Computed values

## ScTiIr2 (space group P4/mmm)
r2SCAN results
quadrupole coupling size (Ti): 0.600 MHz
highest NQR line (Ti): 0.128 MHz

## InAl3P4(210) surface (space group P-43m), In (out of InAl) termination above P, half a plane of Al and P, from the bulk band edges
r2SCAN results
surface ionization energy: 5.19 eV

## NaMnO2 (space group P2/c), uniaxial strain ε = +1.5% along [001]
PBEsol+DMFT results
largest lasting moment of a d shell in the paramagnet: 3.890 μB
largest instantaneous moment of a d shell: 3.970 μB

## HoCoO3 (space group Pnma)
BEEF-vdW results
formation energy: -2.31 eV/atom